Calculated properties

r²SCAN predicts that the (100) surface of VRhZn [P4/nmm] (ending in half a plane of VRhZn over VRhZn) has a work function of 4.15 eV.
GGA-PBEsol predicts that the (100) face of YScAs [P4/nmm, tetragonal] (thickness t = 12.2 Å) has a work function of 3.40 eV.
r²SCAN predicts that the (201) face of Ta<sub>3</sub>B<sub>2</sub> [P4/mbm, tetragonal] has a work function of 4.45 eV.
r²SCAN predicts that the (112) surface of TaWMoAl [Pmmm] has a work function of 4.20 eV.
r²SCAN predicts that the (100) surface of Sc2RuAu [P4/mmm] (ending in 2 Sc over RuAu) has a work function of 3.37 eV.
r²SCAN predicts that the (010) face of Th<sub>3</sub>GeSi [Cmmm, orthorhombic] has a work function of 2.98 eV.
r2SCAN+rVV10 gives the (21-2) face of AgAuTe<sub>4</sub> [P2/c, monoclinic] a work function of 4.94 eV.
r²SCAN predicts that the (103) surface of stannite Cu2MnSnSe4 [I-42m] (ending in Cu over Se and Sn) has a work function of 5.26 eV.